First-principles data

Task: estimate the r²SCAN result for cubic Ti4Co7Si4 (space group No. 227).
Answer: unit-cell volume 1445 Å³ and number of atoms in the cell 120

Q: What does r²SCAN give for trigonal Pt2Ag3F (space group No. 164)?
A: The cell volume V is 90.12 Å³, the number of formula units Z is 1 and the volume per atom is 15.02 Å³.

Task: estimate the PBEsol result for hexagonal ZrN (zirconium nitride) (space group No. 194).
Answer: cell volume (Z = 2) 47.18 Å³

Task: estimate the HSE06+D3(BJ) result for rhombohedral ZrTi2Se6 (space group No. 148).
Answer: volume of the unit cell (hexagonal axes) 579.1 Å³, number of atoms in the cell 27 and volume per atom 21.45 Å³